DFT results

| Crystal | Space group | Case | Method | Remark | Result | observed |
|---|---|---|---|---|---|---|
| BaSr(SO4)2 | P-3m1 | - | r²SCAN | - | formation energy -2.38 eV per atom | - |
| Bi2O2S3Sr2 | C2/m, monoclinic | missing Bi atom, at the chemical potential limit most favorable to the defect | r2SCAN with HSE06 band edges | further charges may be stable | formation energy with Fermi level at valence band top (charge +3) 1.23 eV; formation energy with Fermi level at valence band top (charge +1) 2.01 eV; formation energy with Fermi level at valence band top (charge 0) 3.36 eV; formation energy with Fermi level at valence band top (charge -1) 3.68 eV; formation energy with Fermi level at valence band top (charge -2) 4.41 eV; formation energy with Fermi level at valence band top (charge -3) 5.35 eV | - |
| SrSbO2Cl | P21/m | (110) surface, 10.5 Å film | BEEF-vdW | - | surface electron affinity 3.06 eV | - |
| Ga2VZr6 | P-62m, hexagonal | - | r²SCAN | - | mean Bader basin volume (Zr) 18.4 Å³; mean Bader basin volume (V) 24.1 Å³; mean Bader basin volume (Ga) 26.2 Å³ | - |
| CoCu2 | P2/m, monoclinic | (001)-oriented surface, 6.2 Å slab | GGA-PBEsol | - | surface energy 2.14 J/m² | - |
| CaIn2O4 | Fd-3m, cubic | N on the O site | HSE06 | - | transition level above valence band (+3/+1) 0.35 eV; transition level below conduction band (+3/+1) 3.21 eV; transition level above valence band (+1/0) 0.96 eV; transition level below conduction band (+1/0) 2.60 eV; transition level above valence band (0/-1) 2.15 eV; transition level below conduction band (0/-1) 1.41 eV | - |
| BaCl2 | R-3m, rhombohedral | temperature: 300 | PET-OMAD, anharmonic (SCPH), static frequency at 300 K, on a structure that the potential relaxed and DFT didn't | - | static frequency of the lowest optical mode at Γ at 300 K by SCPH in a learned potential 33 cm⁻¹ | - |
| CuNb4Si | P4/mcc, tetragonal | - | r²SCAN | - | volume 16.2 Å³ per atom | - |
| Ba2O6RuSr | I4/m, tetragonal | temperature: 300 K | r²SCAN | - | lattice thermal conductivity 1.0 W/(m K); isotopically pure lattice thermal conductivity 1.0 W/(m K); lattice thermal conductivity in 100 nm grains 0.99 W/(m K); lattice thermal diffusivity 0.46 mm²/s; isochoric heat capacity 2.25 MJ/(m³ K); heat capacity weighted anharmonic linewidth percent of frequency 6.7 | - |
| Ag2AlPd8 | C2/m, monoclinic | - | r²SCAN | - | formation energy -0.26 eV per atom | - |
| AsILi6S5 | Cc, monoclinic | - | r²SCAN | - | electronic permittivity 3.98; ionic permittivity 3.74; refractive index 2.00; birefringence 0.021; reflectance below the gap 0.111; electronic polarisability 32.0 Å³ per formula unit | - |
| Ca3Ge2In4 | P-62m, hexagonal | - | r²SCAN | - | wavelength (dip in reflectance) 740 nm; reflectance (dip in reflectance) 55 % | - |
| F3PS4Sn3 | R3, rhombohedral | - | r²SCAN | - | vibrational free energy (50 K) 38 meV/atom; vibrational free energy (100 K) 33 meV/atom; vibrational free energy (200 K) 12 meV/atom; vibrational free energy (298 K) -19 meV/atom; vibrational free energy (600 K) -154 meV/atom; vibrational free energy (1000 K) -392 meV/atom | - |
| Ca3Au2Bi2 | Cmmm | - | r²SCAN | - | density 8.23 g/cm³; energy above competing phases 39 meV/atom; cohesive energy 3.39 eV/atom; states at Fermi level 0.31 per eV per atom | - |
| Ag2CdS2Se2Si | C2, monoclinic | P on the Si site | r2SCAN with HSE06 band edges | further charges may be stable | transition level above valence band (+1/-1) 1.41 eV; transition level below conduction band (+1/-1) 0.31 eV | - |
| Ge2NbSi4Ta2 | Fmm2, orthorhombic | - | r²SCAN | - | volume 15.1 Å³ per atom | - |
| Bi7IrBr12 | R-3m | 193Ir Mössbauer spectrum | r2SCAN+rVV10 | - | isomer shift against Ir metal (Ir) -0.20 mm/s | - |
| Ge2LaNiSi | I4mm, tetragonal | - | r²SCAN | - | computed band gap 0.00 eV | - |
| YTh4S5 | I4/m | - | r²SCAN | - | volume 23.0 Å³ per atom | - |
| Bi12GeO20 | I23 | - | r²SCAN | - | elastic constant C33 128 GPa; elastic constant C44 25.2 GPa; elastic constant C66 25.2 GPa | C44 = 25.5 GPa (single crystal, constant electric field) |
| GeMoO6Zr | P42nm, tetragonal | - | r2SCAN+U | - | energy above hull 95 meV/atom; density 5.85 g/cm³ | - |
| LiRaCuF6 | P312 | - | r²SCAN | - | energy above hull 1 meV/atom; cohesive energy 4.21 eV/atom; density 5.04 g/cm³; formation energy with spin-orbit coupling -2.852 eV/atom | - |
| AsAuTe | Pca21, orthorhombic | two-dimensional (2D) nanosheet, 2 monolayers | HISS | - | computed band gap 1.04 eV | - |
| Cs2PdSe8 | I41/acd, tetragonal | - | r2SCAN+D4 | - | formation energy -0.57 eV per atom | - |